Simulation summary

When Pt₆In₈Si (R-3, No. 148) is calculated with DFT-HSE06, the cell volume (hexagonal axes, 45 atoms) is 874.4 Å³.
When LaYCl₆ (P-1, No. 2) is calculated with DFT-r2SCAN, the unit cell volume (Z = 2) is 411.5 Å³.